GaBeCa (P$\bar{6}$m2, no. 187); PBEsol; unit-cell volume (3 atoms): 56.19 Å³; volume per atom: 18.73 Å³
AgB (P6$_{3}$/mmc, no. 194); PBEsol; unit-cell volume: 49.32 Å³; number of formula units Z: 2; volume per atom: 12.33 Å³
WVN2 (Imm2); PET-OMat-S (machine-learned potential); unit cell volume (8 atoms): 76.05 Å³
alpha-SnS (Pnma); r2SCAN; unit-cell volume (8 atoms): 204.2 Å³; volume per atom: 25.53 Å³
SnSiO$_{4}$ (Pmmm, no. 47); MACE-MPA-0 (machine-learned potential); unit cell volume: 125.2 Å³; number of formula units Z: 2
ZrCuPdAu (Pmmm); MACE-MPA-0 (machine-learned potential) (remark: doubtful: it relaxed to a cell whose proportions differ from the given one's by over 8%); unit-cell volume (4 atoms): 67.40 Å³
LiTi3C2 (P63/mmc); r2SCAN; unit-cell volume (Z = 2): 165.5 Å³; volume per atom: 13.79 Å³
table salt; r2SCAN; unit-cell volume: 175.0 Å³; number of formula units Z: 4
La2Ni2GeP (P-6m2); PBEsol; volume of the unit cell: 117.1 Å³; number of atoms in the cell: 6; volume per atom: 19.51 Å³
Hf$_{4}$CB (I4$_{1}$md, no. 109); PBEsol; unit cell volume: 402.8 Å³; number of formula units Z: 4
SnGa$_{4}$Ag (C2/m, no. 12); r2SCAN; volume of the unit cell (Z = 2): 248.9 Å³
niobium metal (Fm$\bar{3}$m, no. 225); LDA; unit-cell volume: 70.91 Å³; number of atoms in the cell: 4; volume per atom: 17.73 Å³
CsCl-type IrSc; PBEsol; cell volume (Z = 1): 32.44 Å³
BaMgSi (Pnma); MACE-MPA-0 (machine-learned potential); unit cell volume (12 atoms): 337.4 Å³; volume per atom: 28.12 Å³
CdCaY$_{4}$Se$_{8}$ (F$\bar{4}$3m, no. 216); PET-MAD-S 1.6 (machine-learned potential); unit-cell volume (56 atoms): 1671 Å³; volume per atom: 29.83 Å³
SrCa2LaRh (P4/mmm); MS-B86bl; cell volume: 191.5 Å³; number of formula units Z: 1; volume per atom: 38.29 Å³
olivine-type Mg$_{2}$GeSe$_{4}$; r2SCAN; unit cell volume: 672.6 Å³; number of atoms in the cell: 28
Ni$_{2}$TbDySb$_{2}$ (P6$_{3}$/mmc, no. 194); PBE; conventional cell volume (Z = 2): 253.3 Å³; volume per atom: 21.11 Å³
Cd$_{4}$Mg$_{2}$S$_{3}$Se$_{3}$ (P3m1, no. 156); PET-MAD-S 1.6 (machine-learned potential); unit cell volume (Z = 1): 314.4 Å³
NiRbPO$_{4}$ (Pna2$_{1}$, no. 33); r2SCAN+U; volume of the unit cell (28 atoms): 418.6 Å³
AlNi$_{2}$Na$_{3}$O$_{6}$ (C2/m, no. 12); r2SCAN+U; volume of the unit cell (Z = 2): 232.3 Å³
Rb₃KZn₂SnPb (Pm, No. 6); r2SCAN; unit cell volume (8 atoms): 312.1 Å³
Ga$_{2}$Au$_{2}$HfBa (P$\bar{6}$m2, no. 187); PBEsol; volume of the conventional unit cell: 133.5 Å³; number of atoms in the cell: 6
Bi$_{2}$OS$_{2}$ (P4/nmm, no. 129); MACE-MPA-0+D3(BJ) (machine-learned potential); unit cell volume (Z = 2): 215.3 Å³
MgCaPBr (R3m, no. 160); PBE+D3(BJ); volume of the unit cell (hexagonal axes, Z = 3): 285.1 Å³
FeSi2O5(OH) (P-1); r2SCAN+U+rVV10; unit cell volume: 221.8 Å³; number of formula units Z: 2
FeB$_{2}$O$_{4}$ (C2/c, no. 15); PBEsol (remark: not the ground state); volume of the unit cell (28 atoms): 220.1 Å³
GeTiO$_{4}$ (P$\bar{4}$2$_{1}$m, no. 113); PBE; cell volume (Z = 2): 122.8 Å³; volume per atom: 10.23 Å³
Sn$_{3}$AlMn$_{2}$Si$_{3}$ (Cmcm, no. 63); r2SCAN; volume of the unit cell: 644.4 Å³; number of formula units Z: 4
SrSi2 (P4132); r2SCAN; cell volume V: 279.6 Å³; number of formula units Z: 4; volume per atom: 23.30 Å³
HZO (P2$_{1}$/c, no. 14); PBE; volume of the conventional unit cell: 154.6 Å³; number of atoms in the cell: 12
CdZn$_{2}$S$_{2}$Se (P3m1, no. 156); HSE12; unit cell volume (Z = 1): 110.5 Å³